Computed values

formula, space group, functional, remark, result
anatase (titanium dioxide), -, r²SCAN+rVV10, -, unit cell volume (12 atoms) 135.8 Å³
Ta-Cu compound Ta2Cu, I4/mcm, optB86b-vdW, -, unit cell volume 190.3 Å³; number of formula units Z 4
Ti3NbSe8 (titanium niobium selenide), P-6m2, r²SCAN+D3(BJ), -, unit cell volume 260.5 Å³; number of formula units Z 1; volume per atom 21.71 Å³
NaTaF6 (sodium hexafluorotantalate), P42/mcm, GGA-PBEsol, -, unit cell volume 226.3 Å³; number of formula units Z 2
AgFeHf2O6, R3, GGA-PBE, -, "unit cell volume (hexagonal axes, Z = 3) 374.9 Å³"
Co2NbGe2 (cobalt niobium germanide), I4/mmm, vdW-DF2, -, unit cell volume (Z = 2) 151.0 Å³
PbP2O6, P-1, r²SCAN+rVV10, -, unit cell volume 249.7 Å³; number of formula units Z 2
ScSb2S4I, P4/mmm, GGA-PBEsol, -, unit cell volume (8 atoms) 245.6 Å³
FrKCl2 (francium potassium chloride), R-3m, HSE, -, "unit cell volume (hexagonal axes, Z = 3) 464.3 Å³"
Y6CoBiSb, P-6, SOGGA11, -, unit cell volume (9 atoms) 257.2 Å³
KYInTaO6, P4mm, PBE+D3(BJ), -, unit cell volume 135.4 Å³; number of atoms in the cell 10
Mn2Fe2Pt3, Imm2, GGA-PBEsol, doubtful, unit cell volume 180.4 Å³; number of atoms in the cell 14
ScHfN2, P4/mmm, r²SCAN-L, -, unit cell volume 45.60 Å³; number of atoms in the cell 4
NaLiMoO4, R-3, r²SCAN, -, "unit cell volume (hexagonal axes, 126 atoms) 1956 Å³"
2H-tungsten ditelluride, -, r²SCAN+rVV10, -, unit cell volume (Z = 2) 155.0 Å³; volume per atom 25.83 Å³
Hg2ZnTe3, Imm2, PET-OMat-S (machine-learned potential), -, unit cell volume (Z = 2) 411.5 Å³
NaAgCd2B2S6, P1, r²SCAN+rVV10, -, unit cell volume 237.2 Å³; number of atoms in the cell 12
SrAl2TiO6, P4/mmm, r²SCAN+rVV10, -, unit cell volume (Z = 1) 97.35 Å³; volume per atom 9.735 Å³
Li-Sr-Bi compound Li4SrBi2, C2/m, r²SCAN, -, unit cell volume 342.8 Å³; number of atoms in the cell 14
KEuAu2As2 (potassium europium gold arsenide), P-3m1, PET-OMat-S (machine-learned potential), -, unit cell volume 157.3 Å³; number of formula units Z 1
SrCaTi2N4, P4mm, GGA-PBEsol, -, unit cell volume 109.7 Å³; number of formula units Z 1
La2MgN2Cl2, I4/mmm, r²SCAN, -, unit cell volume 261.2 Å³; number of formula units Z 2; volume per atom 18.66 Å³
YPd15Sb4 (yttrium palladium antimonide), P4/mmm, r²SCAN, -, unit cell volume (20 atoms) 328.6 Å³
Zr-In compound Zr5In, Cmmm, r²SCAN, -, unit cell volume (12 atoms) 273.2 Å³